Computed values

According to DFT (r2SCAN), beta′-AgZn has a volume of the conventional unit cell of 31.18 Å³ and a number of formula units Z of 1. At the hybrid DFT (HSE06) level, monoclinic Ba2ZnAsBi (space group #11) shows a volume of the conventional unit cell (10 atoms) of 364.8 Å³. According to DFT-PBE, rhombohedral CuPtTe3 (copper platinum telluride) (space group #160) has a volume of the conventional unit cell (hexagonal axes) of 393.6 Å³ and a number of atoms in the cell of 15. At the HISS level, tetragonal Cu2CoSiS4 (space group #121) (remark: not the ground state) shows a volume of the conventional unit cell (Z = 2) of 288.7 Å³. At the DFT-PBEsol level, hexagonal Mg-Cu-Zn compound MgCuZn2 (space group #194) shows a volume of the conventional unit cell (Z = 2) of 121.5 Å³. At the hybrid DFT (HSE06) level, rhombohedral In2BiSe (indium bismuth selenide) (space group #166) shows a volume of the conventional unit cell (hexagonal axes) of 332.3 Å³ and a number of atoms in the cell of 12. According to r²SCAN+rVV10, Tl2CdGeSe4 (space group I-42m) has a volume of the conventional unit cell of 430.7 Å³ and a number of formula units Z of 2. According to PBEsol+U, delafossite CuScO2 (space group #166) has a volume of the conventional unit cell (hexagonal axes) of 151.3 Å³, a number of formula units Z of 3 and a volume per atom of 12.61 Å³. According to rVV10, ZnS (space group P3m1) has a volume of the conventional unit cell (48 atoms) of 976.1 Å³. According to r²SCAN+rVV10, monoclinic Lu3BiS6 (lutetium bismuth sulfide) (space group #12) has a volume of the conventional unit cell of 986.0 Å³ and a number of atoms in the cell of 40. At the DFT-PBEsol level, hexagonal Sc3V3N8 (scandium vanadium nitride) (space group #174) shows a volume of the conventional unit cell (Z = 1) of 199.7 Å³. According to PET-OMat-S (machine-learned potential), Pb5SeTe4 (space group R3m) (remark: doubtful: it relaxed to a cell whose proportions differ from the given one's by over 8%) has a volume of the conventional unit cell (hexagonal axes) of 1350 Å³ and a number of formula units Z of 3. At the PET-MAD-S 1.6 (machine-learned potential) level, orthorhombic CuSi4 (copper silicide) (space group #68) (remark: doubtful: it relaxed to a cell whose proportions differ from the given one's by over 8%) shows a volume of the conventional unit cell (20 atoms) of 290.8 Å³ and a volume per atom of 14.54 Å³. At the BLYP level, orthorhombic Mg4SSe2Te (space group #42) shows a volume of the conventional unit cell (32 atoms) of 909.8 Å³. According to HSE06+D3, monoclinic C6H3F3 (space group #15) has a volume of the conventional unit cell (48 atoms) of 530.7 Å³ and a volume per atom of 11.06 Å³. At the PBE+D3 level, rock-salt CaS shows a volume of the conventional unit cell (Z = 4) of 182.8 Å³ and a volume per atom of 22.85 Å³. According to DFT (r2SCAN), rhombohedral Co-Pd compound Co2Pd3 (space group #166) has a volume of the conventional unit cell (hexagonal axes) of 202.3 Å³ and a number of formula units Z of 3. At the DFT-PBEsol level, trigonal MgTiTeO6 (space group #149) shows a volume of the conventional unit cell of 101.0 Å³ and a number of formula units Z of 1. At the DFT-PBE level, trigonal Mg3SSe2 (space group #156) shows a volume of the conventional unit cell of 153.4 Å³ and a number of atoms in the cell of 6. At the DFT (r2SCAN) level, tetragonal Zr-Zn-In compound Zr2Zn2In (space group #127) shows a volume of the conventional unit cell (10 atoms) of 189.7 Å³. According to DFT (r2SCAN), tetragonal Mg2Zr2PdAuIn2 (space group #115) has a volume of the conventional unit cell (8 atoms) of 158.1 Å³. At the mBEEF level, rhombohedral Ga4AlBN6 (space group #146) shows a volume of the conventional unit cell (hexagonal axes) of 364.1 Å³ and a number of formula units Z of 3. According to r²SCAN+rVV10, PaC2 (space group I4/mmm) has a volume of the conventional unit cell of 79.38 Å³, a number of formula units Z of 2 and a volume per atom of 13.23 Å³. At the r²SCAN+SOC level, SnCuS2 (space group Pmna) shows a volume of the conventional unit cell (8 atoms) of 160.4 Å³.